Computed values

formula  space group  functional  result
NaGeAs  R3m  r²SCAN+rVV10  volume of the conventional unit cell (hexagonal axes, Z = 3) 208.3 Å³; volume per atom 23.15 Å³
Sc5GaN6  Amm2  r2SCAN  volume of the conventional unit cell (24 atoms) 314.2 Å³
beta′-AgZn  Pm-3m  r2SCAN  volume of the conventional unit cell 31.13 Å³; number of atoms in the cell 2
A15 IrTi3  Pm-3n  PET-MAD-S 1.6 (machine-learned potential)  volume of the conventional unit cell (Z = 2) 125.2 Å³